First-principles data

compound; symmetry; method; remark; result
Zn2TaN3; C2/m; DFT-r2SCAN; -; "volume of the unit cell 250.8 Å³; number of atoms in the cell 24"
Zr3Pt3Al2Ga; Amm2; DFT-r2SCAN; doubtful: it relaxed to a cell whose proportions differ from the given one's by over 8%; "volume of the unit cell 318.5 Å³; number of formula units Z 2"
Hf2VZn; P4/mmm; DFT-r2SCAN; -; "volume of the unit cell 71.44 Å³; number of formula units Z 1"
hexagonal Pd2Ge; P-62m; DFT-r2SCAN; -; "volume of the unit cell 135.4 Å³; number of formula units Z 3; volume per atom 15.05 Å³"
antifluorite lithium selenide; -; r²SCAN+SOC; -; "volume of the unit cell 214.8 Å³; number of atoms in the cell 12"
La5ScIn2N2; I4/mmm; DFT-HSE06; -; "volume of the unit cell 509.0 Å³; number of atoms in the cell 20"
Mo3Ni2; C2/m; DFT-HSE06; -; "volume of the unit cell (10 atoms) 132.9 Å³; volume per atom 13.29 Å³"
MgInAlO4; Imma; MACE-MPA-0 (machine-learned potential); -; "volume of the unit cell 321.6 Å³; number of atoms in the cell 28"
CsBO(OH)2; Cmm2; DFT-r2SCAN; -; volume of the unit cell (14 atoms) 200.8 Å³
LaNiAs2; P4/nmm; rMS-RPBEl; -; volume of the unit cell (Z = 2) 162.3 Å³
wurtzite MgTe; P63mc; DFT-r2SCAN; -; volume of the unit cell (Z = 2) 134.9 Å³
LaAg3Si2; P6/mmm; MACE-MPA-0 (machine-learned potential); -; "volume of the unit cell (6 atoms) 120.4 Å³; volume per atom 20.07 Å³"
BaPtBiO6; P-31c; DFT-PBEsol; -; volume of the unit cell (Z = 2) 292.7 Å³
graphite (carbon); P63/mmc; rVV10; -; volume of the unit cell (4 atoms) 35.58 Å³
Cs2KNa3I6; Cm; MACE-MPA-0 (machine-learned potential); -; "volume of the unit cell 1058 Å³; number of atoms in the cell 24"
tetragonal Heusler Rh2FeSb; -; SevenNet-l3i5 (machine-learned potential); -; volume of the unit cell (8 atoms) 121.6 Å³